Computed values

According to r²SCANh, K<sub>3</sub>TaS<sub>4</sub> in Pnma has a unit cell volume (Z = 4) of 946.2 Å³.
At the r²SCAN+rVV10 level, Sr2SnSe4 in Ama2 shows a unit cell volume (Z = 4) of 876.7 Å³ and a volume per atom of 31.31 Å³.
At the r²SCAN level, PbTiO<sub>3</sub> (lead titanate) in Imma shows a volume of the unit cell (Z = 4) of 243.6 Å³.
According to r²SCAN, MgAu<sub>5</sub>Hg<sub>2</sub> in I4/mmm has a cell volume (16 atoms) of 296.9 Å³.